First-principles data

[r2SCAN] monoclinic Ba2YB2O6Cl (space group P21/m, No. 11): one-dimensional r.m.s. amplitude of vibration of barium atoms at 0 K = 0.039 Å, one-dimensional r.m.s. amplitude of vibration of yttrium atoms at 0 K = 0.035 Å, one-dimensional r.m.s. amplitude of vibration of boron atoms at 0 K = 0.053 Å, one-dimensional r.m.s. amplitude of vibration of oxygen atoms at 0 K = 0.062 Å, one-dimensional r.m.s. amplitude of vibration of chlorine atoms at 0 K = 0.066 Å